* CsMg4P3 (#123): r2SCAN+rVV10 magnetic moment per formula unit 0.00 μB
* KCdNpCl6 (#163): r2SCAN+rVV10 magnetic moment per formula unit 4.00 μB
* Gd2CuAuPb2 (#156): DFT-r2SCAN magnetic moment per formula unit 0.00 μB
* SrYb2O3 (#164): r2SCANh magnetic moment per formula unit 0.00 μB
* NaGd4S5 (Immm): DFT-r2SCAN magnetic moment per formula unit 0.00 μB
* Na2CaCl4 (I-42d): r2SCAN+rVV10 magnetic moment per formula unit 0.00 μB
* SrNi2F6 (#162): r2SCAN+U magnetic moment per formula unit 4.00 μB
* MnSeF (P3m1): r2SCAN+rVV10 magnetic moment per formula unit 4.00 μB
* RbNiHfF7 (#63): DFT-r2SCAN (remark: another spin order may be lower) magnetic moment per formula unit 2.0 μB
* La3Nb3Mo7S23 (C2/m): r2SCAN+rVV10 magnetic moment per formula unit 0.00 μB
* La2Ru5B4 (Fmmm): DFT-r2SCAN magnetic moment per formula unit 0.00 μB
* LiMgZrRh (#216): DFT-r2SCAN magnetic moment per formula unit 0.00 μB
* ZnGaAsS (#29): HSE06+D3 magnetic moment per formula unit 0.00 μB
* H2MnOCl2 (#62): DFT-HSE06 (remark: other calculations of this phase find no net moment) magnetic moment per formula unit 5.00 μB
* Mn2Au2Te (I-4m2): r2SCAN+rVV10 (remark: the magnetic order is undecided) magnetic moment per formula unit 0.00 μB
* MgZnSi2As4 (#82): r2SCAN+rVV10 magnetic moment per formula unit 0.00 μB